First-principles data

* CsRbSe (P4/nmm): PET-OMAD-S (machine-learned potential) unit cell volume (Z = 2) 246.1 Å³
* InGaSeTe (R3m): PBE+D3(BJ) unit cell volume (hexagonal axes) 353.6 Å³, number of atoms in the cell 12